First-principles data

Crystal & Symmetry & Case & lab value & Functional & Result \\
\hline
HfCu2Ga2 & P4/nmm & - & - & r2SCAN & electrons per atom (filled shells, Hf 5d) 3.0; band centre from the Fermi level (filled shells, Hf 5d) -2.21 eV; electrons per atom (filled shells, Cu 3d) 9.7; band centre from the Fermi level (filled shells, Cu 3d) -3.65 eV; electrons per atom (filled shells, Ga 4s) 1.1; band centre from the Fermi level (filled shells, Ga 4s) -7.17 eV \\
La$_2$PtCuAs$_2$O$_2$ & P$\bar{4}$m2 & - & - & r2SCAN & plasma frequency 3.66 eV; rms Fermi velocity 5.28 ×10⁵ m/s; resistivity times mean free path 20.0 ×10⁻¹⁶ Ω m²; lowest plasma frequency 0.55 eV; highest plasma frequency 4.46 eV; resistivity times mean free path along best axis 13.5 ×10⁻¹⁶ Ω m² \\
KInCl3 & R3 & Br substituting for Cl (site 2 of 2), 8.33% Br & - & HSE06 & lattice constant a 7.612 Å; lattice constant c 19.75 Å; mean distance from the doped site to its nearest neighbour 2.728 Å; change in volume per atom 1.179 % \\
CdSe & P63/m & - & CdSe (P63mc): band gap 1.7 eV (bulk) & r²SCAN+rVV10 & calculated least direct gap 1.30 eV \\